Calculated properties

When SrPdPtSi$_2$ [I$\bar{4}$m2] is calculated with r²SCAN, the density of states at the Fermi level is 0.51 per eV per atom.
When LaNi$_2$RhGa$_4$ [R$\bar{3}$m] is calculated with r²SCAN, the density of states at the Fermi level is 0.41 per eV per atom.
We ran r²SCAN on MnSi$_4$P$_4$ [P1] and found that its density of states at the Fermi level is 0.18 per eV per atom.
We ran r²SCAN on Ba$_2$IrAuGe [P4/nmm] and found that its density of states at the Fermi level is 0.66 per eV per atom.
When Ti$_4$InC$_2$Se [P$\bar{6}$m2] is calculated with r²SCAN, the density of states at the Fermi level is 0.26 per eV per atom.
We ran r²SCAN on Sc$_7$Al$_3$ [Immm] and found that its density of states at the Fermi level is 0.83 per eV per atom.
When SrCa7Mn7TiO21 [P1] is calculated with r²SCAN+U, the density of states at the Fermi level is 0.082 per eV per atom.
When Sc$_4$Co$_2$Pd [R$\bar{3}$m] is calculated with r²SCAN, the density of states at the Fermi level is 0.50 per eV per atom.
When Y2CrPt3Si4 [P-4m2] is calculated with r²SCAN, the density of states at the Fermi level is 0.29 per eV per atom.
We ran r²SCAN on EuIrSn$_2$ [Cmcm] and found that its density of states at the Fermi level is 0.54 per eV per atom.
We ran r²SCAN on YNi2Sn2 [I4/mmm] and found that its density of states at the Fermi level is 0.63 per eV per atom.
When KNb$_4$O$_5$F [P4/mmm] is calculated with r²SCAN, the density of states at the Fermi level is 0.18 per eV per atom.